Computed values

- AuSn3Sr3 (space group No. 12), (20-1) slab, top layer Sr, then Sr2Sn: r²SCAN surface energy 0.5 J/m2
- BiIrKMgO6 (space group No. 146), (0001) slab: r²SCAN (remark: may be polar) surface energy 0.8 J/m2
- zinc titanium nitride (space group No. 156), (11-20) slab, top layer ZnTiN2, then ZnTiN2: r²SCAN surface energy 1.5 J/m2
- MgRhCuSn (space group F-43m), (110) surface, 4.4 Å film: GGA-PBEsol surface energy 1.0 J/m2
- S2Tl3 (space group No. 6), (100) slab: r²SCAN+rVV10 surface energy 0.3 J/m2
- α-Si4Zr5, (302) slab: r²SCAN surface energy 2.0 J/m2
- Hg2Mg (space group No. 139), (211) slab: r²SCAN surface energy 0.5 J/m2
- MgCdAs4 (space group F222), (100) surface: r²SCAN+rVV10 surface energy 0.7 J/m2